Calculated properties

* BaYCuSe3 (barium yttrium copper selenide) (Cmcm): r2SCAN+rVV10 and r2SCAN mean longitudinal optical phonon energy 23 meV
* strontium gallium tantalate (C2/m): r2SCAN meta-GGA ⟨V_Bader⟩(Sr) 15.6 Å^3, ⟨V_Bader⟩(Ga) 6.7 Å^3, ⟨V_Bader⟩(Ta) 8.7 Å^3, ⟨V_Bader⟩(O) 12.7 Å^3
* La-Rh-Pd compound La6RhPd3 (P21/c): r2SCAN meta-GGA per-atom electron population of the occupied Pd(4d) states 9.2, centroid of the occupied Pd 4d PDOS (EF = 0) -3.57 eV
* Mg3CaSiN4 (I41/a), Ca on the Mg site, site 16f at 0.01 0.38 0.32: r2SCAN with HSE06 band edges (+/0) donor level above the valence band 0.46 eV, (+/0) donor level below the conduction band 3.25 eV
* U2Ni2Sn (P4/mbm): r2SCAN meta-GGA intraband plasma frequency 1.77 eV, vF,rms 1.74 ×10⁵ m/s, product of resistivity and mean free path 28.9 ×10⁻¹⁶ Ω m², smallest intraband plasma frequency 1.67 eV, max. plasma freq. 1.96 eV, resistivity scaling figure of merit ρλ for the best axis 24.5 ×10⁻¹⁶ Ω m²
* Ag2CdGeS4 (Pna21): r2SCAN meta-GGA hole mass along the a-axis 1.1 mₑ, m*h,b 1.6 mₑ, hole mass parallel to the c-axis 2.0 mₑ
* Hf2Co3 (Cmce): r2SCAN meta-GGA Fermi-level density of states 0.74 per eV per atom
* Fe-Ir-Ga compound FeIrGa (P-62m), (10-10) surface, 10.3 Å film: HSE06 hybrid DFT (remark: doubtful: it includes the strain energy of another functional's geometry) surface energy σ 1.96 J/m2
* CaMnNb2N4 (Cmcm): r2SCAN meta-GGA K0 197 GPa
* HfZrCN (P4mm), Sn substituting for Zr (next to 2 C and 4 N), 1 in 12: MS-B86bl (remark: doubtful: it includes the strain energy of another functional's geometry) substitution energy 5.91 eV
* InAsTe3 (P21/m): r2SCAN+rVV10 mean atoms-in-molecules (AIM) charge on In 0.87 e, mean atoms-in-molecules (AIM) charge on As 0.20 e, mean atoms-in-molecules (AIM) charge on Te -0.36 e
* stibivanite-2O (VSb2O5): r2SCAN+U Néel point 3.9 K, T_MFA 18 K, θCW -17 K, bandwidth of spin-wave excitations 8.6 meV, highest magnon speed 3.5 km/s
* Mn-Fe-Co-Pd compound MnFe8Co3Pd4 (P4mm): HSE06 hybrid DFT DOS within ~0.4 eV of EF 0.292 states/eV per atom, spin polarisation of the electronic states near the Fermi level -34.05 %, largest atomic spin magnetic moment 3.441 Bohr magnetons
* CaNb2O6 (C2/m), at 300 K: r2SCAN meta-GGA lattice contribution to the thermal conductivity along a within one grain of size 100 nm 3.9 W/mK, single-grain lattice thermal conductivity κl (b axis, 100 nm grain) 7.3 W/mK, c-axis lattice thermal conductivity of a single 100 nm grain 3.1 W/mK
* MgHgS2 (magnesium mercury sulfide) (Cm), (010) surface, 9.4 Å film: HSE06 hybrid DFT (remark: doubtful: it includes the strain energy of another functional's geometry) surface energy σ 0.39 J/m2
* Cs4Sb2IBrCl10 (Cmmm), gap: HSE06, wavelength: 1550, thickness: 500: an independent-particle absorption spectrum (r2SCAN, shifted to HSE06's gap) calculated offset of the absorption edge above Eg 0.31 eV, optical birefringence at 1550 nm 2.769
* Mn-Pd-Pt compound Mn4Pd5Pt4 (I4/m): r2SCAN meta-GGA Mn-projected spin moment magnitude from a calculation with spin-orbit coupling 4.08 Bohr magnetons
* CsNi(CN)2Br (I4/mmm): r2SCAN meta-GGA cell volume per atom 20.9 Å^3/atom
* Sc2ZrRu2CuAg (I4mm): r2SCAN meta-GGA net magnetization 0.00 μB/atom
* CaEuV2O8 (calcium europium vanadium oxide) (I-4m2): r2SCAN meta-GGA net magnetization 0.42 μB/atom
* CdZn7 (Fm-3m): r2SCAN meta-GGA DOS within ~0.2 eV of EF 0.305 states/eV per atom
* SrBi2PdO6 (strontium bismuth palladium oxide) (R3): r2SCAN meta-GGA electron effective mass m* 1.40 mₑ
* Sc-Mg-Ag compound Sc3Mg2Ag4 (P-3m1): r2SCAN meta-GGA imaginary part of the interband dielectric function at 0.5 eV 111, imaginary part of the interband dielectric function at 0.75 eV 54, imaginary part of the interband dielectric function at 1 eV 32, imaginary part of the interband dielectric function at 1.25 eV 21, imaginary part of the interband dielectric function at 1.5 eV 15, imaginary part of the interband dielectric function at 2 eV 11
* Ti-Au compound Ti7Au (P4/mmm): mBEEF ΔEf -0.13 eV per atom